monoclinic Sr2Ga intermetallic (C2/m); r2SCAN+rVV10; magnetic moment per formula unit: 0.00 μB
orthorhombic TiAlAs2 (titanium aluminum arsenide) (Pmn2_1); r2SCAN+rVV10; magnetic moment: 0.00 μB per formula unit
orthorhombic Cs2ZrO3 (cesium zirconium oxide) (Cmcm); DFT-r2SCAN; net moment: 0.00 μB/formula unit
La5Si3O13 (P63/m); DFT-r2SCAN; net moment: 0.00 μB/formula unit
V2MoTc (Fm-3m); DFT-r2SCAN; net moment per formula unit: 0.00 μB
tetragonal Sr3Sn4Sb (strontium tin antimonide) (I4/mcm); r2SCAN+rVV10; total magnetic moment: 0.00 μB/formula unit
monoclinic Li7I8 (lithium iodide) (C2); r2SCAN+D4; total spin moment: 0.00 μB per formula unit
tetragonal Na4Li5Mg6GaSb8O32 (I-4); DFT-r2SCAN; total spin moment: 0.00 μB per formula unit
CrPt7 (Fm-3m); DFT-PBEsol; magnetic moment: 3.56 μB/formula unit
MnRuPtCo (P4mm); DFT (LDA) (remark: not the ground state); net moment: 4.45 μB per formula unit
orthorhombic Co4Rh3Pt intermetallic (Fmm2); DFT-r2SCAN; magnetic moment: 10.63 μB per formula unit
monoclinic V3Se5 (vanadium selenide) (C2/m); r2SCAN+rVV10; total spin moment: 5.00 μB per formula unit
tetragonal CaSiAs2 (I-42d); DFT-HSE06; magnetic moment per formula unit: 0.00 μB
rhombohedral ZrCo4Ga3 intermetallic (R-3m); DFT-r2SCAN; total magnetic moment: 0.00 μB/formula unit
ScAsS (Pnma); DFT-r2SCAN; net moment per formula unit: 0.00 μB
triclinic Cd2HfCl6 (cadmium hafnium chloride) (P-1); HSE06+D3; magnetic moment: 0.00 μB/formula unit
monoclinic Ca2Ru3O8 (calcium ruthenium oxide) (C2/m); DFT-r2SCAN; net moment: 0.00 μB per formula unit
LiY2F7 (P4/mbm); DFT-PBE; total spin moment per formula unit: 0.00 μB
tetragonal CeTiGe (cerium titanium germanide) (P4/nmm); DFT-r2SCAN; net moment per formula unit: 2.54 μB
cubic CsAuF6 (cesium gold fluoride) (F-43m); DFT-r2SCAN; total magnetic moment: 0.00 μB/formula unit
hexagonal CrPtAs (chromium platinum arsenide) (P-62m); DFT (LDA) (remark: another spin order may be lower); net magnetic moment: 3.18 μB per formula unit
orthorhombic La3Au intermetallic (Pnma); DFT-r2SCAN; total magnetic moment: 0.5 μB/formula unit
tetragonal TiVF8 (titanium vanadium fluoride) (P4/mmm); r2SCAN+U; magnetic moment: 0.00 μB/formula unit
hexagonal Cs6SrS4 (cesium strontium sulfide) (P6_3mc); DFT-r2SCAN; magnetic moment: 0.00 μB per formula unit
Fe2CoPd (Cmmm); MS0 (remark: another spin order may be lower); total magnetic moment per formula unit: 8.02 μB
Er3Pd2CuIn3 (P-62m); DFT-r2SCAN (remark: 4f moments left out); magnetic moment per formula unit: 0.00 μB
monoclinic Hg2Tl7 intermetallic (C2/m); DFT-r2SCAN; magnetic moment: 0.00 μB per formula unit
monoclinic CsRb2BiF6 (cesium rubidium bismuth fluoride) (P2_1); DFT-r2SCAN; net moment: 0.00 μB/formula unit
T2-MgAl2C2; DFT-r2SCAN; magnetic moment: 0.00 μB per formula unit
BaICl (P63/mmc); HSE06+D3; magnetic moment: 0.00 μB per formula unit
tetragonal Be3SiB2 (P4_2/nmc); DFT-r2SCAN; total spin moment per formula unit: 0.00 μB
hexagonal CeZnIn intermetallic (P6_3/mmc); PBEsol+SOC (remark: other calculations of this phase find no net moment); net moment: 0.73 μB per formula unit